Simulation summary

| Compound | Symmetry | Method | Result |
|---|---|---|---|
| Mo2N3 | P63/mcm | r²SCAN | unit cell volume 220.2 Å³; number of atoms in the cell 20 |
| Nb4Cu8AlGa3 | I4/mmm | PET-OMAD-S (machine-learned potential) | unit cell volume 437.7 Å³; number of atoms in the cell 32; volume per atom 13.68 Å³ |
| CaAlC2 | P21/m | r²SCAN+rVV10 | unit cell volume 640.8 Å³; number of formula units Z 12 |
| La2Se3 | R-3m | LDA | unit cell volume (hexagonal axes, Z = 3) 469.8 Å³ |
| rock-salt YSe | Fm-3m | PET-OMAD-S (machine-learned potential) | unit cell volume (8 atoms) 184.2 Å³ |
| Sr4Te3 | R-3m | GAM | unit cell volume (hexagonal axes) 910.2 Å³; number of formula units Z 3; volume per atom 43.34 Å³ |
| Ag5In7Tl | Imm2 | r²SCAN | unit cell volume (Z = 2) 581.9 Å³ |
| GeSiTa | P3212 | PET-OMat-S (machine-learned potential) | unit cell volume (9 atoms) 140.0 Å³ |
| Cr4O7Rb2 | Cm | PBE+U | unit cell volume (26 atoms) 345.0 Å³ |
| BaO6SrZr2 | Imm2 | r²SCAN+rVV10 | unit cell volume 286.1 Å³; number of atoms in the cell 20 |
| Cl6MoW | P2/c | r²SCAN+U+rVV10 | unit cell volume 387.5 Å³; number of formula units Z 2 |
| BaCa(CO3)2 | P21/m | r²SCAN | unit cell volume 266.8 Å³; number of atoms in the cell 20 |
| RaRu2Sb2 | I4/mmm | r²SCAN+rVV10 | unit cell volume (10 atoms) 253.1 Å³ |
| Ag7O12Pr | Im-3 | GGA-PBEsol | unit cell volume (Z = 2) 476.4 Å³ |
| GaO6SnTa | P-31c | r²SCAN | unit cell volume (Z = 2) 199.4 Å³; volume per atom 11.08 Å³ |
| HgO6Pb2Zn | R3 | r²SCAN | unit cell volume (hexagonal axes, 30 atoms) 398.3 Å³; volume per atom 13.28 Å³ |